DFT results

LaCO [C2/m]; r2SCAN; stiffness matrix element C44: 7.5 GPa; stiffness matrix element C55: 46.0 GPa; stiffness matrix element C66: 41.7 GPa; stiffness matrix element C15: -2.1 GPa; stiffness matrix element C25: -17.4 GPa; stiffness matrix element C35: -20.1 GPa
Ni3Ti2Te3O16 [Cm]; r²SCAN+U; stiffness matrix element C44: 39.0 GPa; stiffness matrix element C55: 44.0 GPa; stiffness matrix element C66: 70.7 GPa; stiffness matrix element C15: 20.9 GPa; stiffness matrix element C25: 10.9 GPa; stiffness matrix element C35: 21.4 GPa